Calculated properties

We ran r²SCAN on La<sub>8</sub>CuAu<sub>2</sub> (space group No. 12) and found that its E<sub>hull</sub> is 15 meV per atom, its cohesive energy (E<sub>coh</sub>) is 4.20 eV atom⁻¹, its DOS(E<sub>F</sub>) is 0.90 per eV per atom, its bare Sommerfeld coefficient is 23.2 mJ/(mol K²), its D<sub>calc</sub> is 7.75 g cm⁻³ and its formation energy per atom including spin-orbit coupling is -0.375 eV atom⁻¹.
We ran PBEsol+DMFT on LaCo<sub>2</sub>In<sub>2</sub>B (space group No. 123) and found that its Sommerfeld coefficient is 34.188 mJ/(mol K²).
When Ca<sub>2</sub>Ir (space group No. 12) is calculated with r²SCAN, the E<sub>hull</sub> is 44 meV per atom, the cohesive energy (E<sub>coh</sub>) is 4.09 eV atom⁻¹, the DOS(E<sub>F</sub>) is 0.28 per eV per atom, the bare Sommerfeld coefficient is 2.01 mJ/(mol K²), the D<sub>calc</sub> is 5.83 g cm⁻³ and the formation energy per atom including spin-orbit coupling is -0.306 eV atom⁻¹.
When LaMgPdSi2 (space group I-4m2) is calculated with r²SCAN, the E<sub>hull</sub> is 0.0 meV per atom, the cohesive energy (E<sub>coh</sub>) is 4.61 eV atom⁻¹, the DOS(E<sub>F</sub>) is 0.25 per eV per atom, the bare Sommerfeld coefficient is 3.00 mJ/(mol K²) and the D<sub>calc</sub> is 5.60 g cm⁻³.
When ZnAl (space group No. 166) is calculated with r²SCAN, the E<sub>hull</sub> is 24 meV per atom, the cohesive energy (E<sub>coh</sub>) is 2.51 eV atom⁻¹, the DOS(E<sub>F</sub>) is 0.29 per eV per atom, the bare Sommerfeld coefficient is 1.36 mJ/(mol K²) and the D<sub>calc</sub> is 5.03 g cm⁻³.
When Pd<sub>4</sub>CuGa (space group No. 12) is calculated with PBEsol+DMFT, the Sommerfeld coefficient is 4.302 mJ/(mol K²).
We ran a learned potential, harmonic, on a structure that the potential relaxed and DFT didn't on Na2CoGeO4 (space group Pmn21) and found that its upper-to-lower edge frequency ratio of the lowest phonon band gap (machine-learning potential, 1 if no gap) is 1.07, its zero-point vibrational energy (ZPVE) from a machine-learning interatomic potential is 64.8 meV per atom and its MLIP vibrational entropy S<sub>vib</sub> at 298 K is 163.2 J/(mol K).
We ran PBEsol+DMFT on NaLiRu<sub>2</sub>O<sub>4</sub> (space group No. 43) and found that its Sommerfeld coefficient is 16.024 mJ/(mol K²).
When 1T-PdSe<sub>2</sub> (space group No. 164) is calculated with r2SCAN+rVV10, the E<sub>hull</sub> is 0.0 meV per atom, the cohesive energy (E<sub>coh</sub>) is 3.61 eV atom⁻¹, the DOS(E<sub>F</sub>) is 0.39 per eV per atom, the bare Sommerfeld coefficient is 2.79 mJ/(mol K²) and the D<sub>calc</sub> is 7.36 g cm⁻³. When PdSe2 (distorted pyrite-type orthorhombic, Pbca) is measured, the density is 6.77 g/cm³.
We ran PBEsol+DMFT on Ta<sub>2</sub>NbS<sub>6</sub> (space group No. 162) (on the lattice of Ta2CrS6) and found that its Sommerfeld coefficient is 11.673 mJ/(mol K²).
We ran r2SCAN+rVV10 on CaGaSb (space group No. 63) and found that its E<sub>hull</sub> is 0.0 meV per atom, its cohesive energy (E<sub>coh</sub>) is 3.47 eV atom⁻¹, its DOS(E<sub>F</sub>) is 0.08 per eV per atom, its bare Sommerfeld coefficient is 0.60 mJ/(mol K²), its D<sub>calc</sub> is 4.72 g cm⁻³ and its formation energy per atom including spin-orbit coupling is -0.791 eV atom⁻¹.
When Ba<sub>2</sub>Bi<sub>3</sub> (space group No. 71) is calculated with r2SCAN+rVV10, the molar heat capacity at constant volume at 50 K is 92.5 J/(mol K), the molar heat capacity at constant volume at 100 K is 115.0 J/(mol K), the molar heat capacity at constant volume at 200 K is 122.0 J/(mol K), the molar heat capacity at constant volume at 298 K is 123.5 J/(mol K), the molar heat capacity at constant volume at 600 K is 124.5 J/(mol K) and the molar heat capacity at constant volume at 1000 K is 124.5 J/(mol K).
We ran r²SCAN on Y<sub>2</sub>Fe<sub>7</sub>B<sub>3</sub> (space group No. 191) and found that its E<sub>hull</sub> is 50 meV per atom, its cohesive energy (E<sub>coh</sub>) is 5.16 eV atom⁻¹, its DOS(E<sub>F</sub>) is 0.26 per eV per atom, its bare Sommerfeld coefficient is 7.4 mJ/(mol K²) and its D<sub>calc</sub> is 6.63 g cm⁻³.
When Gd<sub>2</sub>NiZn<sub>3</sub> (space group No. 25) is calculated with PBEsol+DMFT, the Sommerfeld coefficient is 10.956 mJ/(mol K²).
When Hf<sub>3</sub>FeIr<sub>2</sub> (space group No. 123) (+2.4% biaxial strain in the (001) plane, other dimensions held) is calculated with PBEsol+DMFT, the Sommerfeld coefficient is 31.224 mJ/(mol K²).
When CoRhAsO<sub>6</sub> (space group No. 163) is calculated with r2SCAN+U, the S<sub>vib</sub> at 50 K is 5.4 J/(mol K), the S<sub>vib</sub> at 100 K is 26.1 J/(mol K), the S<sub>vib</sub> at 200 K is 84.6 J/(mol K), the S<sub>vib</sub> at 298 K is 141.3 J/(mol K), the S<sub>vib</sub> at 600 K is 271.8 J/(mol K) and the S<sub>vib</sub> at 1000 K is 379.8 J/(mol K).